Simulation summary

r2SCAN+U predicts that Cd2Mn3O8 in C2/m, monoclinic has a volume of the conventional unit cell of 293.3 Å³ and a number of atoms in the cell of 26.
DFT-r2SCAN gives Y2Sc2CSb2 in I4/mmm, tetragonal a volume of the conventional unit cell (Z = 2) of 316.4 Å³.
SevenNet-0 (machine-learned potential) gives Nb6C5N in P-31m a volume of the conventional unit cell of 136.2 Å³ and a number of formula units Z of 1.
HISS predicts that Zr2InN in P63/mmc, hexagonal has a volume of the conventional unit cell of 137.6 Å³, a number of formula units Z of 2 and a volume per atom of 17.20 Å³.
PET-MAD-S 1.6 (machine-learned potential) predicts that wurtzite beryllium selenide has a volume of the conventional unit cell of 69.03 Å³ and a number of formula units Z of 2.
DFT-HSE06 predicts that Hf3Ge2 in P4/mbm, tetragonal has a volume of the conventional unit cell (Z = 2) of 188.5 Å³.
AM05 predicts that Ti2Rh in I4/mmm has a volume of the conventional unit cell of 88.87 Å³, a number of formula units Z of 2 and a volume per atom of 14.81 Å³.
MACE-MPA-0 (a learned potential that was trained on PBE), at its own relaxed structure and not DFT's gives calcium fluoride (CaF2) in Fm-3m, cubic a volume of the conventional unit cell of 169.3 Å³, a number of formula units Z of 4 and a volume per atom of 14.11 Å³.
DFT-r2SCAN predicts that LiReN2 in R3m, rhombohedral has a volume of the conventional unit cell (hexagonal axes, 12 atoms) of 110.4 Å³.
r2SCAN+rVV10 gives Pb5O4 in Pmmn, orthorhombic a volume of the conventional unit cell (72 atoms) of 1516 Å³.
r2SCAN+rVV10 gives Tl2Cu2HfSe4 in C2/m, monoclinic a volume of the conventional unit cell of 412.6 Å³ and a number of formula units Z of 2.
PET-OMAD-S (machine-learned potential) gives Mo3AlC2 MAX phase a volume of the conventional unit cell of 145.3 Å³, a number of atoms in the cell of 12 and a volume per atom of 12.11 Å³.
PET-MAD-S 1.6+D3(BJ) (machine-learned potential) predicts that aluminum nitride (AlN) in F-43m, cubic has a volume of the conventional unit cell (8 atoms) of 82.64 Å³.
DFT-r2SCAN predicts that NbP4 in C2/c, monoclinic has a volume of the conventional unit cell of 348.6 Å³, a number of atoms in the cell of 20 and a volume per atom of 17.43 Å³.
DFT-r2SCAN gives tiemannite (mercury selenide) a volume of the conventional unit cell of 237.0 Å³ and a number of formula units Z of 4.
DFT-PBEsol gives PtSbAs in P21/c a volume of the conventional unit cell (Z = 4) of 250.8 Å³ and a volume per atom of 20.90 Å³.
DFT-PBE gives 4H-BaRuO3 in P63/mmc a volume of the conventional unit cell (20 atoms) of 282.4 Å³ and a volume per atom of 14.12 Å³.
MEAM (force field) predicts that Mn2Fe in C2/m, monoclinic has a volume of the conventional unit cell of 146.2 Å³ and a number of atoms in the cell of 12.
DFT-r2SCAN predicts that La8Si5ON14 in P-1 has a volume of the conventional unit cell (56 atoms) of 816.5 Å³.
DFT-PBEsol predicts that CaInAl in P-62m, hexagonal has a volume of the conventional unit cell of 217.7 Å³ and a number of atoms in the cell of 9.
DFT-HSE06 gives Ga2AlAsP4 in Amm2, orthorhombic a volume of the conventional unit cell of 335.3 Å³ and a number of formula units Z of 2.
DFT-r2SCAN gives Mg6SiO8 in Fm-3m, cubic a volume of the conventional unit cell of 573.0 Å³ and a number of atoms in the cell of 60.
DFT-PBE gives Al4SbAs3 in P-43m a volume of the conventional unit cell (8 atoms) of 200.9 Å³ and a volume per atom of 25.11 Å³.
DFT-PBEsol predicts that zincblende SiGe has a volume of the conventional unit cell of 171.6 Å³ and a number of formula units Z of 4.